DFT results

The Fᵢ defect in SrSnF₆ in No. 225 was studied in r2SCAN with HSE06 band edges, where its 0–0 transition energy for electron capture starting from charge state 0 equals 5.16 eV.
The Al(Ti) defect in CsNaTiO₃ in No. 63 was studied in r2SCAN with HSE06 band edges, where its 0–0 transition energy for electron capture starting from charge state 0 equals 3.51 eV, its relaxation energy for electron capture in charge state 0 equals 0.78 eV, its mean phonon energy ħω for electron capture at q = 0 equals 58 meV, its lower limit of the Huang-Rhys parameter for electron capture at q = 0 equals 13.5, its classical barrier for electron capture by multiphonon emission at a center of charge 0 equals 2.36 eV and its emission maximum assuming radiative electron capture by a center of charge 0 equals 2.72 eV.
The N(O) defect in Pb₂(SO₄)F₂ in No. 15 (Wyckoff site 8f, x = 0.09, y = 0.36, z = 0.29) was studied in r2SCAN with HSE06 band edges, where its 0–0 transition energy for electron capture starting from charge state 0 equals 3.73 eV, its relaxation energy for electron capture in charge state 0 equals 1.49 eV, its mean phonon energy ħω for electron capture at q = 0 equals 70 meV, its classical barrier for electron capture by multiphonon emission at a center of charge 0 equals 0.84 eV, its emission maximum assuming radiative electron capture by a center of charge 0 equals 2.24 eV and its emission FWHM at 300 K for electron capture in charge state 0 equals 0.81 eV.
Within r2SCAN with HSE06 band edges, the Al(Ge) defect in CaGe₂O₅ in No. 55 (Wyckoff 4e, x = 0, y = 0, z = 0.25) (remark: further charges may be stable) is found to have a 0–0 transition energy for electron capture starting from charge state 0 of 3.53 eV.
Within r2SCAN with HSE06 band edges, the Sb(Ge) defect in clinopyroxene MgGeO₃ in No. 15 is found to have a ZPL position for hole capture by a center of charge 0 of 3.08 eV, a relaxation energy E_rel (hole capture, initial charge 0) of 1.23 eV, a mean energy of the phonons coupled to hole capture by a centre of charge 0 of 67 meV, a lower bound on the Huang–Rhys factor S for hole capture in charge state 0 of 18.2 and an emission peak energy for radiative hole capture in charge state 0 of 1.86 eV.
The Cr(Mg) defect in AgMgAsO₄ in No. 82 was studied in r2SCAN with HSE06 band edges (remark: further charges may be stable), where its ZPL position for hole capture by a center of charge 0 equals 2.35 eV, its relaxation energy E_rel (hole capture, initial charge 0) equals 1.01 eV, its mean energy of the phonons coupled to hole capture by a centre of charge 0 equals 61 meV, its crossing-point barrier for nonradiative multiphonon hole capture by the center in charge state 0 equals 0.45 eV, its emission peak energy for radiative hole capture in charge state 0 equals 1.34 eV and its FWHM at 300 K of the luminescence from hole capture by a centre of charge 0 equals 0.64 eV.
Within r2SCAN with HSE06 band edges, Al on Ge's site in Mg2GeSe4 in Pnma (remark: further charges may be stable) is found to have a 0–0 transition energy for electron capture starting from charge state 0 of 1.94 eV, a relaxation energy for electron capture in charge state 0 of 0.51 eV, a mean phonon energy ħω for electron capture at q = 0 of 28 meV, a lower limit of the Huang-Rhys parameter for electron capture at q = 0 of 18.0, a classical barrier for electron capture by multiphonon emission at a center of charge 0 of 1.02 eV and an emission maximum assuming radiative electron capture by a center of charge 0 of 1.44 eV.
Si on Zn's site in stannite Cu2ZnSiS4 in I-42m was studied in r2SCAN with HSE06 band edges, where its 0–0 transition energy for electron capture starting from charge state +1 equals 1.40 eV, its relaxation energy for electron capture in charge state +1 equals 0.59 eV, its mean phonon energy ħω for electron capture at q = +1 equals 35 meV, its lower limit of the Huang-Rhys parameter for electron capture at q = +1 equals 16.8, its classical barrier for electron capture by multiphonon emission at a center of charge +1 equals 0.28 eV and its emission maximum assuming radiative electron capture by a center of charge +1 equals 0.81 eV.
Within r2SCAN with HSE06 band edges, interstitial H in brannerite-type ZnV2O6 in C2/m is found to have a ZPL position for hole capture by a center of charge 0 of 2.44 eV, a relaxation energy E_rel (hole capture, initial charge 0) of 0.66 eV, an emission peak energy for radiative hole capture in charge state 0 of 1.78 eV and a FWHM at 300 K of the luminescence from hole capture by a centre of charge 0 of 0.58 eV.
Interstitial Zn in anatase TiO2 in I41/amd was studied in DD-RSH-CAM (remark: further charges may be stable), where its ZPL position for hole capture by a center of charge +1 equals 3.98 eV, its relaxation energy E_rel (hole capture, initial charge +1) equals 0.94 eV, its mean energy of the phonons coupled to hole capture by a centre of charge +1 equals 94 meV, its lower bound on the Huang–Rhys factor S for hole capture in charge state +1 equals 10.1 and its emission peak energy for radiative hole capture in charge state +1 equals 3.04 eV.
Within r2SCAN with HSE06 band edges, the Tiᵢ defect in monoclinic ZrO₂ is found to have a 0–0 transition energy for electron capture starting from charge state +4 of 2.70 eV, a relaxation energy for electron capture in charge state +4 of 1.02 eV, a mean phonon energy ħω for electron capture at q = +4 of 65 meV, a lower limit of the Huang-Rhys parameter for electron capture at q = +4 of 15.6 and an emission maximum assuming radiative electron capture by a center of charge +4 of 1.68 eV.
The V(O) defect in Y₆WO₁₂ in No. 148 (Wyckoff site 18f, x = 0.03, y = 0.22, z = 0.4) was studied in r2SCAN with HSE06 band edges (remark: further charges may be stable), where its ZPL position for hole capture by a center of charge +1 equals 3.48 eV, its relaxation energy E_rel (hole capture, initial charge +1) equals 0.93 eV, its mean energy of the phonons coupled to hole capture by a centre of charge +1 equals 75 meV, its lower bound on the Huang–Rhys factor S for hole capture in charge state +1 equals 12.4, its crossing-point barrier for nonradiative multiphonon hole capture by the center in charge state +1 equals 1.75 eV and its emission peak energy for radiative hole capture in charge state +1 equals 2.55 eV.
N on O's site in Hf3ZrO8 in P-1 (site 2i at 0.05 0.48 0.62) was studied in r2SCAN with HSE06 band edges (remark: further charges may be stable), where its 0–0 transition energy for electron capture starting from charge state 0 equals 4.02 eV, its relaxation energy for electron capture in charge state 0 equals 1.24 eV, its mean phonon energy ħω for electron capture at q = 0 equals 54 meV, its lower limit of the Huang-Rhys parameter for electron capture at q = 0 equals 23.1 and its emission maximum assuming radiative electron capture by a center of charge 0 equals 2.78 eV.
Interstitial Te in CaAl2Te4 in P4/nbm was studied in r2SCAN+rVV10 with HSE06 band edges, where its ZPL position for hole capture by a center of charge +1 equals 1.12 eV, its relaxation energy E_rel (hole capture, initial charge +1) equals 0.50 eV, its mean energy of the phonons coupled to hole capture by a centre of charge +1 equals 16 meV, its lower bound on the Huang–Rhys factor S for hole capture in charge state +1 equals 31.7, its crossing-point barrier for nonradiative multiphonon hole capture by the center in charge state +1 equals 0.19 eV and its emission peak energy for radiative hole capture in charge state +1 equals 0.62 eV.
Within r2SCAN with HSE06 band edges, the S(Si) defect in HP3-SiS₂ is found to have a ZPL position for hole capture by a center of charge -1 of 2.32 eV, a relaxation energy E_rel (hole capture, initial charge -1) of 0.86 eV, a mean energy of the phonons coupled to hole capture by a centre of charge -1 of 26 meV, a lower bound on the Huang–Rhys factor S for hole capture in charge state -1 of 32.7, a crossing-point barrier for nonradiative multiphonon hole capture by the center in charge state -1 of 0.63 eV and an emission peak energy for radiative hole capture in charge state -1 of 1.47 eV.
Within r2SCAN with HSE06 band edges, the Co(Si) defect in BaSiO₃ in No. 166 (6c (0, 0, 0.38)) (remark: Its formation energy is below zero at every Fermi level, so either the crystal takes up this defect in bulk, or a competing phase that would limit it isn't listed) is found to have a 0–0 transition energy for electron capture starting from charge state 0 of 4.31 eV, a relaxation energy for electron capture in charge state 0 of 0.72 eV, a mean phonon energy ħω for electron capture at q = 0 of 80 meV, a lower limit of the Huang-Rhys parameter for electron capture at q = 0 of 8.9, a classical barrier for electron capture by multiphonon emission at a center of charge 0 of 4.53 eV and an emission maximum assuming radiative electron capture by a center of charge 0 of 3.60 eV.
Within r2SCAN with HSE06 band edges, F on O's site in Y2Hf2O5Se2 in I4/mmm (site 8g at 0 0.5 0.1) is found to have a ZPL position for hole capture by a center of charge -1 of 2.24 eV.
Within r2SCAN with HSE06 band edges, the S(Zn) defect in Zn₄Se₃S in No. 160 (position 3a, x/a = 0, y/b = 0, z/c = 0) is found to have a 0–0 transition energy for electron capture starting from charge state -1 of 1.32 eV and a relaxation energy for electron capture in charge state -1 of 1.70 eV.
Within DD-RSH-CAM, the Wᵢ defect in tungstenite (WS₂) in No. 194 is found to have a 0–0 transition energy for electron capture starting from charge state +2 of 0.82 eV and a mean phonon energy ħω for electron capture at q = +2 of 29 meV.
O on N's site in PNF2 in Cmc21 was studied in r2SCAN+rVV10 with HSE06 band edges (remark: further charges may be stable), where its 0–0 transition energy for electron capture starting from charge state 0 equals 3.88 eV, its relaxation energy for electron capture in charge state 0 equals 2.25 eV, its mean phonon energy ħω for electron capture at q = 0 equals 77 meV, its classical barrier for electron capture by multiphonon emission at a center of charge 0 equals 0.29 eV, its emission maximum assuming radiative electron capture by a center of charge 0 equals 1.63 eV and its emission FWHM at 300 K for electron capture in charge state 0 equals 1.03 eV.
N on O's site in SrTiO3 in R-3c was studied in r2SCAN with HSE06 band edges (remark: further charges may be stable; By its imaginary polar vibration the perfect crystal would distort at 0 K, and these numbers are for the undistorted form), where its 0–0 transition energy for electron capture starting from charge state 0 equals 2.00 eV.
The Hᵢ defect in pyrite-type PtN₂ was studied in r2SCAN with HSE06 band edges, where its ZPL position for hole capture by a center of charge 0 equals 1.29 eV, its relaxation energy E_rel (hole capture, initial charge 0) equals 0.31 eV, its emission peak energy for radiative hole capture in charge state 0 equals 0.97 eV and its FWHM at 300 K of the luminescence from hole capture by a centre of charge 0 equals 0.38 eV.
Within r2SCAN with HSE06 band edges, Fe on Si's site in BaSi2O5 in Pnma (remark: further charges may be stable) is found to have a 0–0 transition energy for electron capture starting from charge state 0 of 4.25 eV, a relaxation energy for electron capture in charge state 0 of 1.58 eV, a mean phonon energy ħω for electron capture at q = 0 of 79 meV, an emission maximum assuming radiative electron capture by a center of charge 0 of 2.67 eV and an emission FWHM at 300 K for electron capture in charge state 0 of 0.87 eV.
Within r2SCAN with HSE06 band edges, the O(Sb) defect in Tb₃Cu₃Sb₄ in No. 220 is found to have a 0–0 transition energy for electron capture starting from charge state +1 of 0.38 eV, a relaxation energy for electron capture in charge state +1 of 0.51 eV, a mean phonon energy ħω for electron capture at q = +1 of 5 meV, a lower limit of the Huang-Rhys parameter for electron capture at q = +1 of 94.5 and a classical barrier for electron capture by multiphonon emission at a center of charge +1 of 0.01 eV.
The N(O) defect in RbTmP₄O₁₂ in No. 14 (Wyckoff 4e, x = 0.27, y = 0.05, z = 0.6) was studied in r2SCAN with HSE06 band edges (remark: further charges may be stable), where its 0–0 transition energy for electron capture starting from charge state 0 equals 4.96 eV, its relaxation energy for electron capture in charge state 0 equals 1.31 eV, its mean phonon energy ħω for electron capture at q = 0 equals 97 meV, its lower limit of the Huang-Rhys parameter for electron capture at q = 0 equals 13.4, its classical barrier for electron capture by multiphonon emission at a center of charge 0 equals 2.55 eV and its emission maximum assuming radiative electron capture by a center of charge 0 equals 3.65 eV.
Within r2SCAN with HSE06 band edges, the O(Se) defect in RuAsSe in No. 4 (position 2a, x/a = 0.16, y/b = 0.37, z/c = 0.57) is found to have a ZPL position for hole capture by a center of charge -1 of 1.28 eV, a relaxation energy E_rel (hole capture, initial charge -1) of 0.31 eV, a mean energy of the phonons coupled to hole capture by a centre of charge -1 of 26 meV, a lower bound on the Huang–Rhys factor S for hole capture in charge state -1 of 11.8, a crossing-point barrier for nonradiative multiphonon hole capture by the center in charge state -1 of 0.76 eV and an emission peak energy for radiative hole capture in charge state -1 of 0.97 eV.
The W(Zn) defect in Zn₂WO₄ in No. 15 was studied in r2SCAN with HSE06 band edges, where its 0–0 transition energy for electron capture starting from charge state +1 equals 1.31 eV, its relaxation energy for electron capture in charge state +1 equals 0.45 eV, its mean phonon energy ħω for electron capture at q = +1 equals 55 meV and its lower limit of the Huang-Rhys parameter for electron capture at q = +1 equals 8.2.
Within r2SCAN with HSE06 band edges, the V(Mg) defect in La₂MgTiO₆ in No. 14 is found to have a 0–0 transition energy for electron capture starting from charge state +2 of 3.66 eV.
Within r2SCAN with HSE06 band edges, the N(O) defect in geikielite (MgTiO₃) is found to have a 0–0 transition energy for electron capture starting from charge state 0 of 3.02 eV.
Within r2SCAN with HSE06 band edges, the S(Al) defect in Ag₂Al₂TeS₃ in No. 5 is found to have a 0–0 transition energy for electron capture starting from charge state 0 of 1.55 eV, a relaxation energy for electron capture in charge state 0 of 0.42 eV, a mean phonon energy ħω for electron capture at q = 0 of 28 meV, a lower limit of the Huang-Rhys parameter for electron capture at q = 0 of 15.1 and an emission maximum assuming radiative electron capture by a center of charge 0 of 1.13 eV.
Within r2SCAN+rVV10 with HSE06 band edges, Na on Ba's site in rock-salt BaS in Fm-3m is found to have a 0–0 transition energy for electron capture starting from charge state 0 of 2.56 eV, a relaxation energy for electron capture in charge state 0 of 0.50 eV, a mean phonon energy ħω for electron capture at q = 0 of 20 meV, a lower limit of the Huang-Rhys parameter for electron capture at q = 0 of 25.1, a classical barrier for electron capture by multiphonon emission at a center of charge 0 of 2.11 eV and an emission maximum assuming radiative electron capture by a center of charge 0 of 2.06 eV.
Within r2SCAN with HSE06 band edges, the Sb(La) defect in LaSbO₄ in No. 14 (remark: further charges may be stable) is found to have a 0–0 transition energy for electron capture starting from charge state +2 of 2.50 eV, a relaxation energy for electron capture in charge state +2 of 1.37 eV, a mean phonon energy ħω for electron capture at q = +2 of 45 meV, a lower limit of the Huang-Rhys parameter for electron capture at q = +2 of 30.2, a classical barrier for electron capture by multiphonon emission at a center of charge +2 of 0.23 eV and an emission maximum assuming radiative electron capture by a center of charge +2 of 1.13 eV.